DFT results

Task: estimate the DFT (r2SCAN) result for CsCl-type LuZn.
Answer: unscreened plasma energy of free electrons 5.18 eV, lowest plasmon 13.67 eV, sunlight absorbed by an opaque piece 45 %, daylight through a 10 nm film 26 % and mean interband ε2 from 800 to 2500 nm 12

Q: What does DFT (r2SCAN) give for rhombohedral Ba3Pt8Cu (space group No. 160)?
A: The unscreened plasma energy of free electrons is 3.78 eV, the least unscreened plasma energy over polarisations is 3.67 eV, the lowest plasmon is 11.58 eV, the plasmonic quality −ε1/ε2 at 633 nm is 0.06, the sunlight absorbed by an opaque piece is 45 % and the daylight through a 10 nm film is 25 %.